Calculated properties

## Pt₂Ta [#71], spin-orbit: if heavy
the Boltzmann equation for a metal (r2SCAN, scaled by Ziman's formula, with PBEsol's spin-orbit correction) results
phonon-limited resistivity at 77 K by Ziman's formula in r2SCAN, with any correction for spin-orbit coupling: 2.97 μΩ cm

## Ta₇RaO₉ [#123]
the Boltzmann equation for a metal (r2SCAN, scaled by Ziman's formula, with PBEsol's spin-orbit correction) results
phonon-limited resistivity at 77 K by Ziman's formula in r2SCAN, with any correction for spin-orbit coupling: 5.01 μΩ cm

## IrV₂C [#194]
the Boltzmann equation for a metal (r2SCAN, scaled by Ziman's formula, with PBEsol's spin-orbit correction) results
phonon-limited resistivity at 77 K by Ziman's formula in r2SCAN, with any correction for spin-orbit coupling: 2.48 μΩ cm

## Ta₅B₆ [#65]
the Boltzmann equation for a metal (r2SCAN, scaled by Ziman's formula, with PBEsol's spin-orbit correction) results
phonon-limited resistivity at 77 K by Ziman's formula in r2SCAN, with any correction for spin-orbit coupling: 1.42 μΩ cm